First-principles data

1. Pd₄Pt₂B [Fddd, No. 70]: r2SCAN meta-GGA palladium 4d density of states at the Fermi energy per eV per palladium atom 0.73, platinum 5d density of states at the Fermi energy per eV per platinum atom 0.94, boron 2p density of states at the Fermi energy per eV per boron atom 0.070
2. Sc2Te3 [Fddd]: r2SCAN+rVV10 modulus of elasticity in shear 28 GPa, E-modulus 69 GPa
3. Y₁₂ScC₇ [R3̄, No. 148]: r2SCAN meta-GGA net magnetization 0.07 Bohr magnetons per atom
4. wurtzite CdSe [P6₃mc, No. 186], Ti-for-Cd substitution, in the growth that favours it most: r2SCAN+rVV10 with HSE06 band edges E_form at the VBM (q = +2) -1.11 eV, E_form at the VBM (q = +1) -0.35 eV, E_form at the VBM (q = 0) 1.14 eV
5. Hf₂N [Pnnm, No. 58]: DFT (PBEsol) atomic volume 15.0 A^3/atom
6. ZnInAsSe [R3m, No. 160]: r2SCAN+rVV10 in-plane (ab) electron effective mass 0.071 mₑ, c-axis electron effective mass 0.089 mₑ
7. Ca₂Ir₃AlSi₄ [P4̄m2, No. 115]: r2SCAN meta-GGA modulus of elasticity in shear 43.1 GPa, E-modulus 117 GPa, Poisson ratio (ν) 0.36, calculated density 7.79 g/cc, modulus of hydrostatic compression 140 GPa, universal anisotropy index (5G_V/GR + KV/KR − 6) 0.46
8. melt-quenched amorphous Ta–Al–Hf–O (20.4 at.% Ta, 8.5 at.% Al, 2.5 at.% Hf and 68.7 at.% O): r2SCAN+rVV10 (remark: a learned potential made the glass) mass density (ρ) 6.78 g/cc
9. Rh2O3(II)-type Ga₂O₃, +2% biaxial strain in the (100) plane: DD-r2SCANH calculated band gap 5.10 eV [observed: unstrained Ga2O3 (C2/m): band gap 4.8 eV]
10. TaWMo₄ [P3̄m1, No. 164]: DFT (PBEsol) softest optical mode frequency at q = 0 (negative if unstable) 152.7 1/cm, phonon resistivity ρph perpendicular to c at room temperature 4.724 uOhm cm, c-axis electron-phonon resistivity at room temperature 4.405 uOhm cm, dimensionless electron–phonon coupling λel-ph 0.272, conduction-electron mean free path at room temperature 17.64 nm
11. BaGa₃Ge [I4mm, No. 107]: r2SCAN meta-GGA average Ba Bader charge 1.25 e, average Ga Bader charge -0.18 e, average Ge Bader charge -0.71 e
12. Sr₂Rh₂GeSi [P4mm, No. 99]: DFT (PBEsol) softest optical mode frequency at q = 0 (negative if unstable) 96.29 1/cm, phonon resistivity ρph perpendicular to c at room temperature 32.14 uOhm cm, c-axis electron-phonon resistivity at room temperature 20.06 uOhm cm, dimensionless electron–phonon coupling λel-ph 0.278, conduction-electron mean free path at room temperature 8.139 nm